Simulation summary

formula, space group, theory, states at the Fermi level [per eV per atom]
Fe₂ErGe₂, I4/mmm, DFT-r2SCAN, 0.31